Calculated properties

As3Ca4K (P4/mmm) | r²SCAN+rVV10 | unit cell volume: 270.8 Å³ | number of atoms in the cell: 8
C4Ta2VW (Pmm2) | DFT-PBEsol | cell volume V (8 atoms): 84.13 Å³
WHfS4 (Pmma) | DFT (LDA) | cell volume V: 222.3 Å³ | number of atoms in the cell: 12
ordered SnTe1.5S0.5 (R-3m) | MACE-MPA-0 (machine-learned potential) | conventional cell volume (hexagonal axes, 36 atoms): 1135 Å³ | volume per atom: 31.52 Å³
O4PtRh2 (P2/m) | r²SCAN+rVV10 | cell volume V: 156.2 Å³ | number of formula units Z: 2
ScZn2 (Fd-3m) | r²SCAN+D3(BJ)-ATM | conventional cell volume (24 atoms): 391.7 Å³
Pt2Mo-type MoNi2 (Immm) | PET-MAD-S 1.6 (machine-learned potential) | unit cell volume (Z = 2): 72.28 Å³
BaRh2Si (Pmmn) | DFT-r2SCAN | unit-cell volume (Z = 2): 168.1 Å³
Be2Ge (Fm-3m) | DFT-r2SCAN | cell volume: 153.7 Å³ | number of formula units Z: 4
MgNp3O12Tl2 (P-1) | r²SCAN+U | unit cell volume: 318.8 Å³ | number of formula units Z: 1 | volume per atom: 17.71 Å³
Ag3La5 (P4/mmm) | DFT-r2SCAN | conventional cell volume: 239.4 Å³ | number of atoms in the cell: 8
FePd7 (Fm-3m) | BEEF-vdW | cell volume (32 atoms): 494.0 Å³ | volume per atom: 15.44 Å³
AgAlSe3Zn (P1) | PET-MAD-S 1.6 (machine-learned potential) | unit-cell volume (6 atoms): 143.9 Å³
AsAuCa (P-6m2) | PET-OMAD-S (machine-learned potential) | unit-cell volume: 66.41 Å³ | number of atoms in the cell: 3
AuTa (Cmmm) | DFT-r2SCAN | volume of the unit cell: 69.26 Å³ | number of formula units Z: 2
AsAuRb2S4 (P21/m) | r²SCAN+rVV10 | conventional cell volume: 449.3 Å³ | number of atoms in the cell: 16